When NiPaSn2S5 (space group Cmc2_1) is calculated with r²SCAN+rVV10, the unit cell volume (36 atoms) is 846.7 Å³. We ran PET-MAD-S 1.6+D3(BJ) (machine-learned potential) on ordered GaSe0.5S0.5 (space group P-3m1) and found that its unit cell volume (8 atoms) is 182.8 Å³. When AlNbO4 (space group P21) is calculated with SevenNet-l3i5 (machine-learned potential), the unit cell volume is 122.5 Å³ and the number of atoms in the cell is 12. When Nb3WMo4 (space group P4/mmm) is calculated with DFT-r2SCAN, the unit cell volume is 131.5 Å³ and the number of atoms in the cell is 8. We ran HSE06+D3 on alpha-TiNBr (space group Pmmn) and found that its unit cell volume (6 atoms) is 104.8 Å³. We ran DFT-r2SCAN on Nb3Ru5 (space group Cmmm) and found that its unit cell volume (Z = 2) is 243.2 Å³. When V2O (space group P-3m1) is calculated with DFT-HSE06, the unit cell volume is 30.56 Å³ and the number of formula units Z is 1. When YbTa2O6 (space group P-31m) is calculated with DFT-r2SCAN, the unit cell volume is 117.9 Å³, the number of formula units Z is 1 and the volume per atom is 13.10 Å³. We ran DFT-PBEsol on Bi2PbSnO6 (space group Pmm2) and found that its unit cell volume (Z = 1) is 167.0 Å³. When Mo3Ru (space group P2/m) is calculated with DFT-r2SCAN, the unit cell volume is 60.58 Å³ and the number of atoms in the cell is 4. We ran rev-vdW-DF2 on β′-AuZn and found that its unit cell volume is 31.67 Å³, its number of formula units Z is 1 and its volume per atom is 15.84 Å³. When SrLa2Te4 (space group I-42d) is calculated with r²SCAN+rVV10, the unit cell volume (Z = 4) is 929.0 Å³ and the volume per atom is 33.18 Å³.